LDA gives MnNiCu2 [I4/mmm] (on the lattice of MnPtCu2) a density of states within about 0.2 eV of the Fermi level of 0.509 states/eV per atom, a mean Fermi velocity of 4.693 10⁵ m/s, a spin polarisation near the Fermi level of -24.90 % and a largest spin moment on one atom of 3.506 μB. DSH predicts that ordered Cs0.5Rb0.5PbCl3 [Pmn21, No. 31] has a theoretical band gap of 5.42 eV. r2SCAN predicts that ordered BaCu3Ga0.5Al0.5 [R-3m, No. 166] has an electrons per atom (filled shells, Ba 5p) of 6.0, a band centre from the Fermi level (filled shells, Ba 5p) of -13.82 eV, an electrons per atom (filled shells, Cu 3d) of 9.8, a band centre from the Fermi level (filled shells, Cu 3d) of -3.07 eV, an electrons per atom (filled shells, Ga 4s) of 1.5 and a band centre from the Fermi level (filled shells, Ga 4s) of -6.48 eV. r2SCAN gives Rh8ZnSi3 [Pm] a shear modulus of 88 GPa and a Young's modulus of 234 GPa. PBEsol gives Co [P4132] (-2.4% biaxial strain in the (001) plane) a density of 9.444 g/cm³, a mean distance to the nearest neighbour of 2.302 Å, a shortest distance from Co to its first shell of neighbours of 2.229 Å, a longest distance from Co to its first shell of neighbours of 2.611 Å and a strain normal to the (001) plane of 2.615 %. As measured, unstrained Co (α, hexagonal, P63/mmc) has a density of 8.9 g/cm³. r2SCAN predicts that Sr2CaSbBO3 [P63/mmc] has a density of 4.07 g/cm³, an energy above competing phases of 21 meV/atom and a cohesive energy of 5.44 eV/atom. r2SCAN gives Sm3BeCrS7 [P63, No. 173] (temp. 300 K) a lattice thermal conductivity of 2.5 W/(m K), an isotopically pure lattice thermal conductivity of 2.5 W/(m K), a lattice thermal conductivity in 100 nm grains of 1.6 W/(m K), a lattice thermal diffusivity of 1.4 mm²/s, an isochoric heat capacity of 1.78 MJ/(m³ K) and a heat capacity weighted anharmonic linewidth percent of frequency of 1.5. r2SCAN predicts that Sc3MnAl3Ge2 [P-62m] has a plasma frequency of 1.97 eV, a rms Fermi velocity of 2.19 ×10⁵ m/s, a resistivity times mean free path of 30.8 ×10⁻¹⁶ Ω m², a lowest plasma frequency of 1.74 eV, a highest plasma frequency of 2.37 eV and a resistivity times mean free path along best axis of 22.9 ×10⁻¹⁶ Ω m². r2SCAN gives PdAlCrO6 [P42nm, No. 102] a nearest neighbours (Cr–O) of 1.86 Å, a nearest neighbours (Al–O) of 1.88 Å and a nearest neighbours (Pd–O) of 1.96 Å. r2SCAN gives Sc3RuAl2 [P4/mmm, No. 123] a shear modulus of 63.2 GPa, a Young's modulus of 157 GPa, a Poisson ratio of 0.24, a density of 4.39 g/cm³, a hydrostatic bulk modulus of 100 GPa and a universal anisotropy index of 0.89. r2SCAN gives CeNiSnH [Pnma, No. 62] a field gradient Vzz (H) of 0.59 ×10²¹ V/m², a field gradient's asymmetry (H) of 0.08, a quadrupole coupling size (H) of 0.041 MHz and a highest NQR line (H) of 0.031 MHz. r2SCAN gives CrON [C2/m, No. 12] (temp. 600 K) a median free path (heat carriers) of 19 nm, a median speed (heat carriers) of 5.1 km/s and a median lifetime (heat carriers) of 3.5 ps.